Calculated properties

r²SCAN+rVV10 with HSE06 band edges gives Ba2NF (10-14) with a SrMg2As2 (0001) overlayer, fit 2 a valence band discontinuity ΔEv (positive if higher in SrMg2As2) of 0.290 eV and a conduction band discontinuity ΔEc (positive if higher in SrMg2As2) of 0.309 eV.
r²SCAN+rVV10 predicts that SnCoMg2 (P63/mmc) has a mean atomic volume of 17.9 Å³ per atom.
DFT-r2SCAN predicts that Ti2Ru5GeB2 (P4/mbm) has a real part of the relative permittivity at 633 nm of 17 and an imaginary part of the dielectric function at 633 nm of 29.
DFT-r2SCAN gives Al5Mn2Ta (I4/mmm) an average Bader volume of Ta of 23.8 Å^3, an average Bader volume of Mn of 16.0 Å^3 and an average Bader volume of Al of 12.0 Å^3.
DFT-r2SCAN predicts that AlRhNiZr (F-43m) has a reflectivity (450 nm) of 45 %, a reflectivity (550 nm) of 40 %, a reflectivity (633 nm) of 42 % and a reflectivity (650 nm) of 43 %.
DFT-HSE06 gives Nb2TmRb3O8 (P-3m1) (remark: 4f levels left out) a theoretical E_gap of 5.98 eV.
DFT-r2SCAN predicts that Ti3Ta2B6 (Cmmm) has an occupation n_3d per Ti atom of 2.8, an occupied Ti 3d band centre relative to EF of -2.18 eV, an occupation n_5d per Ta atom of 3.9, an occupied Ta 5d band centre relative to EF of -2.86 eV, an occupation n_2p per B atom of 2.6 and an occupied B 2p band centre relative to EF of -4.22 eV.
r²SCAN+rVV10 with HSE06 band edges gives Se_{Cd} in ordered Mg0.2Cd0.8Se (I-4) a trap level Et − Ev (+2/+1) of 0.29 eV, a trap depth Ec − Et (+2/+1) of 1.65 eV, a trap level Et − Ev (+1/0) of 0.61 eV, a trap depth Ec − Et (+1/0) of 1.33 eV, a trap level Et − Ev (0/-1) of 1.65 eV and a trap depth Ec − Et (0/-1) of 0.29 eV.
DFT-r2SCAN gives AgBa3Sb2O9 (P-3m1) (remark: metallic, and in good metals electrons carry most of the heat) a Pugh's ratio B/G of 2.59, a longitudinal elastic wave velocity (vl) of 5.34 km/s, a shear sound velocity of 2.70 km/s, a Debye-averaged speed of sound of 3.02 km/s, a TD of 370 K and an amorphous limit of the lattice thermal conductivity of 1.0 W/(m·K).
r²SCAN with HSE06 band edges gives a VNi2 contact on 4H-SiC (0001) (remark: this method failed its lab check) a Schottky barrier height for electrons of 1.42 eV and a Schottky barrier height for holes of 1.72 eV.
DFT-r2SCAN predicts that In3Pt2PdZr3 (P-62m) has a zirconium electric field gradient (Vzz) of 4.75 ×10²¹ V/m², an electric field gradient asymmetry η at the zirconium nucleus of 0.58, a magnitude of the Zr quadrupole coupling constant of 20.2 MHz, a frequency of the uppermost Zr NQR line of 5.73 MHz, a palladium electric field gradient (Vzz) of 6.08 ×10²¹ V/m² and an electric field gradient asymmetry η at the palladium nucleus of 0.00.
MACE-MPA-0 (machine-learned potential) predicts that Sc4PAsBiSb (P2/m) has a softest optical mode frequency at q = 0 (negative if unstable) of 65.68 cm^-1.